First-principles data

Q: What does PET-OMAD-S (machine-learned potential) give for rutile germanium(IV) oxide?
A: The unit cell volume is 56.51 Å³ and the number of formula units Z is 2.

Task: estimate the MACE-MPA-0+D3(BJ) (machine-learned potential) result for tetragonal CuAlTe₂ (copper aluminium ditelluride) (I4̄2d, tetragonal).
Answer: volume of the conventional unit cell (16 atoms) 433.5 Å³ and volume per atom 27.09 Å³

Q: What does MACE-MPA-0 (machine-learned potential) give for tetragonal K₂PdF₄ (potassium tetrafluoropalladate(II)) (I4/mmm, tetragonal)?
A: The conventional cell volume (14 atoms) is 249.9 Å³.

Q: What does r²SCAN+U+rVV10 give for orthorhombic cobalt molybdenum fluoride CoMoF₇ (Imma, orthorhombic)?
A: The volume of the conventional unit cell (36 atoms) is 530.6 Å³ and the volume per atom is 14.74 Å³.

Q: What does HSE06 hybrid DFT give for trigonal lead magnesium fluoride Pb₂MgF₆ (P3̄m1, trigonal)?
A: The conventional cell volume is 119.4 Å³ and the number of formula units Z is 1.

Task: estimate the PBEsol+SOC result for tetragonal Sc-Ta-Ga compound ScTaGa (P4/nmm, tetragonal).
Answer: unit cell volume (Z = 2) 113.1 Å³

Task: estimate the DFT (PBEsol) result for hexagonal lithium barium silver phosphide LiBa₂AgP₂ (P6̄m2, hexagonal).
Answer: volume of the unit cell 150.3 Å³, number of formula units Z 1 and volume per atom 25.05 Å³

Task: estimate the SG4 result for tetragonal Ni-Mo compound NiMo₈ (I4/mmm, tetragonal).
Answer: unit-cell volume (18 atoms) 268.5 Å³

Task: estimate the r2SCAN meta-GGA result for Sc3RhIn3Si2 (P-62m).
Answer: unit cell volume 174.2 Å³ and number of atoms in the cell 9

Task: estimate the r2SCAN meta-GGA result for hexagonal rubidium niobium sulfide RbNbS₂ (P6₃/mmc, hexagonal).
Answer: volume of the unit cell 169.2 Å³, number of atoms in the cell 8 and volume per atom 21.15 Å³

Task: estimate the r²SCAN+rVV10 result for tetragonal rubidium tantalum niobium nitride Rb₂TaNbN₄ (I4̄, tetragonal).
Answer: conventional cell volume 308.5 Å³, number of formula units Z 2 and volume per atom 19.28 Å³

Task: estimate the r²SCAN+rVV10 result for monoclinic Bi2 Cl1 Cu1 Se3 (C2/m, monoclinic).
Answer: unit cell volume (Z = 4) 738.9 Å³

Q: What does DFT-LDA give for orthorhombic hafnium aluminum titanium carbide Hf₂AlTiC₄ (Pmmm, orthorhombic)?
A: The cell volume V (Z = 1) is 87.92 Å³ and the volume per atom is 10.99 Å³.

Task: estimate the r2SCAN meta-GGA result for WPd5Cu4 (P4/mmm).
Answer: volume of the unit cell 136.0 Å³, number of atoms in the cell 10 and volume per atom 13.60 Å³

Task: estimate the DFT (PBEsol) result for tetragonal uranium rhodium germanide URh₂Ge₂ (I4/mmm, tetragonal).
Answer: volume of the conventional unit cell (Z = 2) 168.2 Å³ and volume per atom 16.82 Å³

Task: estimate the DFT-LDA result for zircon-type lutetium vanadate.
Answer: unit cell volume (24 atoms) 292.8 Å³

Task: estimate the BEEF-vdW result for Re2IrNi3Ga2 (P-4m2).
Answer: unit cell volume (8 atoms) 106.3 Å³ and volume per atom 13.29 Å³

Q: What does r2SCAN meta-GGA give for orthorhombic strontium cadmium phosphide Sr₂CdP₂ (Pmmn, orthorhombic)?
A: The volume of the unit cell is 270.1 Å³ and the number of atoms in the cell is 10.

Task: estimate the optB88-vdW result for rhombohedral calcium scandium bismuth oxide Ca₂ScBiO₆ (R3̄, rhombohedral).
Answer: unit cell volume (hexagonal axes, Z = 3) 403.9 Å³

Task: estimate the r2SCAN meta-GGA result for OsZnGaGe (P42nm).
Answer: unit cell volume (Z = 4) 280.3 Å³

Q: What does DFT (PBEsol) give for VFeNi6 (Fm-3m)?
A: The conventional cell volume is 343.3 Å³, the number of atoms in the cell is 32 and the volume per atom is 10.73 Å³.

Task: estimate the HSE06 hybrid DFT result for monoclinic Ba23 Co7 K1 N1 O40 (C2, monoclinic).
Answer: unit cell volume 2462 Å³ and number of formula units Z 2

Task: estimate the r2SCAN meta-GGA result for orthorhombic Sc-Zn compound Sc₂Zn₃ (Cmcm, orthorhombic).
Answer: unit cell volume 358.6 Å³, number of atoms in the cell 20 and volume per atom 17.93 Å³

Task: estimate the MACE-MPA-0 (machine-learned potential) result for cubic W-Fe-Al compound WFe₂Al (Fm3̄m, cubic) (remark: not the ground state).
Answer: volume of the unit cell (16 atoms) 198.7 Å³